Calculated properties

r2SCAN+D4 run on NH4GaF3 (Fm-3m, No. 225) finished: net moment = 0.00 μB/formula unit
r2SCAN meta-GGA run on MgWO4 (C2/m) finished: net moment = 0.00 μB/formula unit
r2SCAN meta-GGA run on PaPuN2Se (I4mm, No. 107) finished: net moment = 5.0 μB/formula unit
DFT (PBEsol) run on CoNi2Hg (P4/mmm, No. 123) (remark: another spin order may be lower) finished: net moment = 2.59 μB/formula unit
r2SCAN+rVV10 run on KAg (Fm-3m, No. 225) finished: net moment = 0.00 μB/formula unit
r2SCAN meta-GGA run on Pd2PtCu (Cmmm, No. 65) finished: net moment = 0.00 μB/formula unit
r2SCAN+rVV10 run on ScIrTe (F-43m, No. 216) finished: net moment = 0.00 μB/formula unit
r2SCAN+rVV10 run on RbSc4Se5 (P-6m2, No. 187) finished: net moment = 0.00 μB/formula unit
r2SCAN meta-GGA run on ThCr2Si2-type SrRh2As2 finished: net moment = 0.00 μB/formula unit
r2SCAN meta-GGA run on Li2NiRu3Si2 (R-3m) (remark: the magnetic order is undecided) finished: net moment = 0.97 μB/formula unit
r2SCAN meta-GGA run on GaAs2O6 (P6_3, No. 173) finished: net moment = 0.00 μB/formula unit
r2SCAN+rVV10 run on Pd2CuAg (P4/mmm) finished: net moment = 0.00 μB/formula unit
r2SCAN meta-GGA run on Ba2CuOsO6 (I4/m, No. 87) (remark: the magnetic order is undecided) finished: net moment = 1.0 μB/formula unit
r2SCAN+rVV10 run on lithium tungsten oxide-IV (C2/c, No. 15) finished: net moment = 0.00 μB/formula unit
r2SCAN+U run on Ca8Cr3IrV4O24 (P-1) finished: net moment = 0.00 μB/formula unit
r2SCAN meta-GGA run on Sr5CaO6 (C2/m, No. 12) finished: net moment = 0.00 μB/formula unit
DFT (PBEsol) run on LiTiNi2 (Fm-3m, No. 225) finished: net moment = 0.00 μB/formula unit
HSE06+D3 run on CdTcI2Cl4 (P-1, No. 2) finished: net moment = 0.00 μB/formula unit
r2SCAN+rVV10 run on iron iodate (R-3, No. 148) finished: net moment = 0.00 μB/formula unit
DFT (PBEsol) run on PrPd2Hg4Tl3 (Amm2, No. 38) (remark: 4f moments left out) finished: net moment = 0.00 μB/formula unit
HSE06 hybrid DFT run on SrCaZnP2 (Cmc2_1, No. 36) finished: net moment = 0.00 μB/formula unit
r2SCAN meta-GGA run on Mg2TiO4 (Ima2) finished: net moment = 0.00 μB/formula unit
r2SCAN+D4 run on HI3O8 (P2_1/c, No. 14) finished: net moment = 0.00 μB/formula unit
r2SCAN meta-GGA run on HgPbP14 (Pnma, No. 62) finished: net moment = 0.00 μB/formula unit